First-principles data

r²SCAN+U predicts that EuVF₆ (space group R-3) has an ε″ (interband, 3 eV) of 0.00 and an ε″ (interband, 5 eV) of 0.24.